| Crystal | Symmetry | Method | Largest atomic moment [μB] | Magnetisation [T] | Lead of parallel spins over the best other order [meV per magnetic atom] |
|---|---|---|---|---|---|
| Fe2CaS4 | P-3m1, #164 | r²SCAN+rVV10 | 3.47 | 0.00 | -321.2 |